| formula | space group | system | theory | energy of adsorption of H2O at a metal or metalloid ion site [eV] | energy of adsorption of NH3 at a metal or metalloid ion site [eV] | adsorption energy difference (H2O minus NH3) at a metal or metalloid cation site [eV] |
|---|---|---|---|---|---|---|
| RhBO3 | R-3c | (10-14) surface, on: cation | r²SCAN | -1.74 | -2.36 | 0.62 |
| NbCuO3 (110) surface | C2/m, monoclinic | on: cation | r²SCAN | -0.72 | -0.98 | 0.26 |